Simulation summary

formula  symmetry  functional  result
orthorhombic Ni5Fe  Cmmm  GGA-PBEsol  unit cell volume 126.3 Å³; number of formula units Z 2
hexagonal MnYGe  P63/mmc  r²SCAN  unit cell volume (Z = 2) 120.4 Å³
TbAgAs2  P4/nmm  r²SCAN+rVV10  unit cell volume 161.7 Å³; number of atoms in the cell 8; volume per atom 20.21 Å³
tetragonal Ra4Na  I4/m  r²SCAN  unit cell volume (Z = 2) 683.5 Å³
monoclinic BiIn2Ag2  Cm  PET-OMAD-S (machine-learned potential)  unit cell volume (10 atoms) 225.0 Å³; volume per atom 22.50 Å³
LiAsBr4  R-3m  PET-MAD-S 1.6+D3(BJ) (machine-learned potential)  unit cell volume (hexagonal axes, 18 atoms) 430.7 Å³
cubic Fe4VNb3Sb4  P-43m  PET-OMAD-S (machine-learned potential)  unit cell volume (Z = 1) 200.5 Å³; volume per atom 16.71 Å³
tetragonal ZnCoGe  P4/nmm  r²SCAN  unit cell volume (Z = 2) 82.20 Å³